Computed values

Within DFT-r2SCAN, SmYO2(O2) (Cm) (remark: 4f levels left out) is found to have an energy above hull of 6 meV/atom and a density of 6.29 g/cm³. RbNaPuBr6 (#163) was studied in r2SCAN+rVV10, where its energy above hull equals 27 meV/atom, its cohesive energy equals 3.35 eV/atom, its density equals 4.12 g/cm³ and its formation energy with spin-orbit coupling equals -1.739 eV/atom. Au(HF2)F4 (#5) was studied in r2SCAN+rVV10, where its energy above hull equals 0.0 meV/atom, its cohesive energy equals 2.59 eV/atom, its density equals 5.56 g/cm³ and its formation energy with spin-orbit coupling equals -1.188 eV/atom. Within DFT-r2SCAN, cesium neptunate (#139) is found to have an energy above hull of 0.0 meV/atom, a cohesive energy of 5.14 eV/atom, a density of 6.58 g/cm³ and a formation energy with spin-orbit coupling of -2.733 eV/atom. Measurements on it find a formation enthalpy of -1788.1 kJ/mol (298.15 K). Sn4SeS3 (Pm) was studied in r2SCAN+rVV10, where its energy above hull equals 4 meV/atom, its cohesive energy equals 3.73 eV/atom, its density equals 5.34 g/cm³ and its formation energy with spin-orbit coupling equals -0.497 eV/atom. Within DFT-r2SCAN, Mg7(PO4)2(OH)8 (#14) is found to have an energy above hull of 0.0 meV/atom, a cohesive energy of 4.79 eV/atom and a density of 2.83 g/cm³. Within r2SCAN+rVV10, BiSAt (P21/m) is found to have an energy above hull of 25 meV/atom, a density of 6.90 g/cm³ and a formation energy with spin-orbit coupling of -0.260 eV/atom. Ta2Mn2Ir2GaAl (#115) was studied in DFT-r2SCAN, where its energy above hull equals 55 meV/atom, its cohesive energy equals 5.90 eV/atom, its density equals 14.07 g/cm³ and its formation energy with spin-orbit coupling equals -0.519 eV/atom. Within r2SCAN+rVV10, C3H8O6P2Zn (#14) is found to have an energy above hull of 41 meV/atom, a cohesive energy of 4.49 eV/atom and a density of 2.34 g/cm³. Within r2SCAN+U+rVV10, Mn3VI8 (R-3m) is found to have an energy above hull of 0.0 meV/atom, a density of 5.05 g/cm³ and a formation energy with spin-orbit coupling of -0.811 eV/atom. Within r2SCAN+U+rVV10, CrO(OH) (R3m) is found to have an energy above hull of 20 meV/atom and a density of 4.10 g/cm³. Experimentally, CrO(OH) (bracewellite, Pnma) has a density of 4.286 g/cm³ (X-ray density). C19H17NO2 (#2) was studied in r2SCAN+rVV10, where its energy above hull equals 196 meV/atom, its cohesive energy equals 5.13 eV/atom and its density equals 1.43 g/cm³.